First-principles data

ordered SnSe₀.₂Te₀.₈ [C2/m, #12] by PET-OMat-S (machine-learned potential) -> volume of the conventional unit cell (20 atoms) 636.1 Å³
Tl₂Zn₃Se₄ [C222, #21] by r²SCAN+rVV10 -> volume of the unit cell 443.7 Å³, number of formula units Z 2
V₃Mo [Fm3̄m, #225] by GGA-PBEsol -> unit cell volume 215.6 Å³, number of formula units Z 4
antiperovskite Mg₃AsN [Pm3̄m, #221] by r²SCAN -> volume of the unit cell (5 atoms) 73.95 Å³
orthorhombic neodymium ferrite by PBE+U -> cell volume 245.4 Å³, number of formula units Z 4
PtNiGeSi [Pmc21] by r²SCAN -> cell volume 112.9 Å³, number of formula units Z 2, volume per atom 14.12 Å³
Mo₅B₂Si [I4/mcm, #140] by GGA-PBEsol -> volume of the unit cell (32 atoms) 396.5 Å³, volume per atom 12.39 Å³
Tl₂USe₂S₂ [Immm, #71] by r²SCAN+rVV10 -> unit cell volume (Z = 2) 387.2 Å³
Mn2InC2 [Cmmm] by HSE (remark: not the ground state; doubtful) -> unit-cell volume 131.8 Å³, number of atoms in the cell 10
NaGe3P3 [Pmc21] by vdW-DF2 -> unit cell volume (14 atoms) 348.2 Å³
Au₂CuZn₄ [R3̄m, #166] by GGA-PBEsol -> conventional cell volume (hexagonal axes, Z = 3) 326.0 Å³
Zn32S31 [P-43m] by r²SCAN -> cell volume (63 atoms) 1229 Å³